Calculated properties

| Crystal | Space group | Case | Theory | Remark | Result |
|---|---|---|---|---|---|
| Zr(10-10) [P6_3/mmc]/CaO2(001) [I4/mmm] junction | - | - | r²SCAN+rVV10 | - | shortest distance across 1.92 Å; interface dipole -1.50 eV |
| RuSbAs | Pmn21 | - | r²SCAN | signs depend on the cell's orientation | Pockels coefficient (r13) -1.95 pm/V; Pockels coefficient (r33) -1.89 pm/V; Pockels coefficient (r51) -0.98 pm/V; Pockels coefficient (r23) -0.98 pm/V; Pockels coefficient (r42) -0.43 pm/V |
| CaLa4Pb2GeBi | C2/m | - | r²SCAN | - | formation energy -0.93 eV/atom |
| LiP | P212121 | - | HSE | - | calculated least direct gap 1.82 eV; calculated band gap with spin-orbit coupling 1.67 eV |
| sodium cuprate(III) (NaCuO2) | Fd-3m | - | r²SCAN+U | - | shear modulus 83 GPa; Young's modulus 205 GPa |
| hexagonal neodymium orthophosphate | - | 600 K | r²SCAN | - | lattice thermal conductivity within one 100 nm grain (a) 1.7 W/(m K); lattice thermal conductivity within one 100 nm grain (b) 1.7 W/(m K); lattice thermal conductivity within one 100 nm grain (c) 3.0 W/(m K) |
| CoGaMnO4 | P4_122 | - | r²SCAN+U | - | electron density of states mass 1.4 m_e; effective density of conduction states at 300 K 4.3e+19 per cm³; distance to the next conduction band of its spin 0.00 eV; distance to the conduction bottom of the other spin 1.64 eV; hole mass 2.8 m_e; hole density of states mass 3.5 m_e |
| As2GeTi4Zr2 | Amm2 | - | r²SCAN | - | density of states within about 0.2 eV of the Fermi level 0.435 states/eV per atom |